Simulation summary

BaMg₃Sn₂ (C2/m, #12)
functional: r2SCAN + spin-orbit coupling
remark: The undoped crystal's own electrons and holes change the coefficient by 10 μV/K or more up to 10²¹ per cm³ at 300 K, up to 10²¹ at 600 K and up to 10²¹ at 900 K, and the second set's often at heavier doping and lower temperature too. Those values hang on the overlap, and on giving electrons and holes the same relaxation time. r2SCAN can close a real gap. HSE06 gives these bands no gap
S_undoped(300 K): 11 uV/K
S_undoped(600 K): 17 uV/K
S_undoped(900 K): 19 uV/K

Dy₃NSe₃ (Pnma, #62)
functional: r²SCAN
single-crystal elastic constant C44: 43.2 GPa
single-crystal elastic constant C55: 40.5 GPa
single-crystal elastic constant C66: 17.4 GPa

Au₆ZnIn (Fmmm, #69)
functional: r²SCAN
unscreened plasma frequency: 8.09 eV
root-mean-square Fermi velocity: 11.7 ×10⁵ m/s
λ × ρ0: 9.13 ×10⁻¹⁶ Ω m²
min. plasma freq.: 7.50 eV
maximum plasma frequency: 8.39 eV
ρ0λ along the best axis: 8.66 ×10⁻¹⁶ Ω m²

SrPd₂Pt₃ (P6/mmm, #191)
functional: r²SCAN
Sr 4d partial density of states at the Fermi level per eV per Sr atom: 0.11
Pd 4d partial density of states at the Fermi level per eV per Pd atom: 0.53
Pt 5d partial density of states at the Fermi level per eV per Pt atom: 0.66

Mo2MnB2 (P4/mbm), (110) surface
functional: r²SCAN
surface energy per unit area: 3.4 J m⁻²

Pd₅CuAl₄ (P4/mmm, #123)
functional: r²SCAN
reflectivity (450 nm): 35 %
reflectivity (550 nm): 62 %
reflectivity (633 nm): 73 %
reflectivity (650 nm): 75 %

Bi2GeO5 (C2/c), electrons
functional: HSE06 + spin-orbit coupling
Seebeck coefficient at 900 K and a carrier concentration of 1e+18 cm⁻³: -681 uV/K
Seebeck coefficient at 900 K and a carrier concentration of 1e+19 cm⁻³: -482 uV/K
Seebeck coefficient at 900 K and a carrier concentration of 1e+20 cm⁻³: -285 uV/K
Seebeck coefficient at 900 K and a carrier concentration of 1e+21 cm⁻³: -95 uV/K

Ga₇Al₂₄WN₃₂ (P1, #1)
functional: r²SCAN
remark: the magnetic order is undecided
maximum on-site magnetic moment: 0.97 μ_B
net magnetization: 0.05 T
energy gain of the FM state over the most stable alternative spin configuration: 0.0 meV per magnetic atom

K2PuW3O12 (R-3m)
functional: r²SCAN
net magnetization: 0.0 μB/atom

TaS₂H (R3m, #160)
functional: SCAN
remark: doubtful
electron band mass: 0.66 m_0

NbFePt₆ (P4/mmm, #123)
functional: r²SCAN
calculated SOC-corrected band gap: 0.00 eV

YMg₂Ag₃ (P4/mmm, #123)
functional: r²SCAN
Y-site Vzz: -4.11 ×10²¹ V/m²
ηQ(Y): 0.00
Mg-site Vzz: 0.20 ×10²¹ V/m²
ηQ(Mg): 0.00
Mg quadrupolar coupling magnitude: 0.983 MHz
Mg NQR frequency ν_NQR (highest line): 0.295 MHz

Sc₄Cu₃Ga (R3̄m, #166)
functional: r²SCAN
interband imaginary permittivity ε″ at 3 eV: 9.8
interband imaginary permittivity ε″ at 5 eV: 11

W₉Re₂N₁₈ (P6̄2m, #189)
functional: r²SCAN
enthalpy of formation: -0.3 eV per atom

Cu₂SiSe₃ (Cc, #9), Siᵢ
functional: HSE
(+2/0) CTL above the VBM: 0.39 eV
(+2/0) CTL below the CBM: 1.01 eV
(0/-1) CTL above the VBM: 1.09 eV
(0/-1) CTL below the CBM: 0.31 eV
(-1/-2) CTL above the VBM: 1.35 eV
(-1/-2) CTL below the CBM: 0.05 eV

Hf₂Pd₂AlSb (I4̄2d, #122), O_{Sb}, Δμ at the growth limit of lowest defect ΔHf
functional: r2SCAN with HSE06 band edges
remark: further charges may be stable
formation energy with the Fermi level at midgap: 5.19 eV

KCoIr₂Te₈ (P1̄, #2)
functional: r²SCAN
elastic shear modulus: 17 GPa
Young's modulus: 43 GPa

SrBi₂O₃(TeO₃) (R3, #146)
functional: r²SCAN
electron band mass: 1.20 m_0

Au₃Sn₂Sb (C2/c, #15)
functional: r²SCAN
enthalpy of formation: -0.1 eV per atom

wurtzite InSb (P63mc), at 600 K
functional: r2SCAN+rVV10
phonon frequency below which 50% of the heat is carried: 32 cm⁻¹
phonon frequency below which 90% of the heat is carried: 82 cm⁻¹

KS (P-6m2)
functional: LDA
calculated lowest direct band-gap energy E_dir: 1.803 eV

Sc₃MgPt₂ (Pmc2₁, #26)
functional: r²SCAN
density of states at the Fermi level: 0.93 per eV per atom

Cu₂CdSiSe₂S₂ (C2, #5), In_{Cd}, Δμ at the growth limit of lowest defect ΔHf
functional: r2SCAN with HSE06 band edges
E_form at the VBM (q = +1): -0.33 eV
E_form at the VBM (q = -1): 3.00 eV

(0001) Co₂Ga₃ surface (P3̄m1, #164), Ga termination above Co
functional: r²SCAN
surface energy per unit area: 1.6 J m⁻²

CaBi₂Se₄ (R3̄m, #166), hole transport
functional: r2SCAN + spin-orbit coupling
remark: The undoped crystal's own electrons and holes change the coefficient by 10 μV/K or more up to 10¹⁸ per cm³ at 600 K and up to 10¹⁹ at 900 K, and the second set's often at heavier doping and lower temperature too. Those values, of which some even have their sign reversed, hang on the gap, and on giving electrons and holes the same relaxation time. r2SCAN usually makes a gap too narrow. HSE06 gives these bands a gap of 0.58 eV
largest ratio of power factor to scattering time at 300 K: 2.7 ×10¹⁰ W/(m K² s)

TaSiAs (P4/nmm, #129)
functional: r2SCAN + spin-orbit coupling
remark: The undoped crystal's own electrons and holes change the coefficient by 10 μV/K or more up to 10²¹ per cm³ at 300 K, up to 10²¹ at 600 K and up to 10²¹ at 900 K, and the second set's often at heavier doping and lower temperature too. Those values hang on the overlap, and on giving electrons and holes the same relaxation time. r2SCAN can close a real gap. HSE06 gives these bands no gap
intrinsic Seebeck coefficient at 300 K with DOS scattering: -3 uV/K
intrinsic Seebeck coefficient at 600 K with DOS scattering: -4 uV/K
intrinsic Seebeck coefficient at 900 K with DOS scattering: -2 uV/K

AuAl₅S₈ (F4̄3m, #216)
functional: HSE
calculated min. direct gap: 2.14 eV
calculated SOC-corrected band gap: 2.02 eV
calculated Eg^dir (with SOC): 2.11 eV

cubic Sc₂O₃, Hᵢ-V_{O}
functional: PBE0
binding energy for V_{O}⁺² + Hᵢ⁺¹ ⇌ (V_{O}–Hᵢ)⁺³ (positive = bound): -0.35 eV
binding energy for V_{O}⁰ + Hᵢ⁻¹ ⇌ (V_{O}–Hᵢ)⁻¹ (positive = bound): 0.25 eV

hexagonal LaCl₃ (P6₃/m, #176), evaluated at temperature T = 300 K
functional: r2SCAN+rVV10
phonon frequency below which 50% of the heat is carried: 47 cm⁻¹
phonon frequency below which 90% of the heat is carried: 147 cm⁻¹

Ti₂FeRh₉ (P4/mmm, #123)
functional: r²SCAN
ρ × λ (worst axis): 10.6 ×10⁻¹⁶ Ω m²
degree of transport spin polarisation: -7 %

Sc₂Si₂O₇ (P2₁/c, #14)
functional: GW (G0W0@r2SCAN)
calculated electronic band gap: 8.1 eV

ScTi₄C₅ (I4/m, #87)
functional: r²SCAN
enthalpy of formation: -0.8 eV per atom